Simulation summary

formula; symmetry; system; functional; result; measured
Mg2Te3O8; #15; -; r2SCAN; "root-mean-square displacement of Mg along one axis at 0 K 0.052 Å; root-mean-square displacement of Te along one axis at 0 K 0.034 Å; root-mean-square displacement of O along one axis at 0 K 0.059 Å"; -
NH4Te2·NH3; #1; -; r²SCAN+rVV10; "ε_2 at 3 eV excluding the intraband (Drude) term 2.1; ε_2 at 5 eV excluding the intraband (Drude) term 2.7"; -
HfIn2F8; #12; -; LDA; computed bandgap energy 3.2 eV; -
Cs2SrPbCl6; #225; -; PBEsol; cell volume per atom 36 Å^3/atom; -
In3AsS3; #8; -; r²SCAN+rVV10; "vibrational free energy F_vib at T = 50 K 32 meV per atom; vibrational free energy F_vib at T = 100 K 26 meV per atom; vibrational free energy F_vib at T = 298 K -28 meV per atom; vibrational free energy F_vib at T = 600 K -170 meV per atom; vibrational free energy F_vib at T = 1000 K -417 meV per atom"; -
Sn5Ge4Si3; #156; -; PET-MAD-S 1.6 (machine-learned potential); cell volume per atom 27 Å^3/atom; -
NaMg(SO4)F·2H2O; #11; -; r2SCAN; "ion-clamped dielectric constant 2.23; ε_ion 3.69; refractive index 1.49; Δn 0.021; R (below E_g) 0.039; electronic polarisability 9.38 Å³ per formula unit"; refractive index = 1.476 (uklonskovite, at 589 nm, least principal value)
In4GeS4; Pa-3; electrons; r²SCAN+SOC; "maximum power factor divided by relaxation time at 300 K 1.6 ×10¹⁰ W/(m K² s); maximum power factor divided by relaxation time at 600 K 4.4 ×10¹⁰ W/(m K² s); maximum power factor divided by relaxation time at 900 K 7.6 ×10¹⁰ W/(m K² s)"; -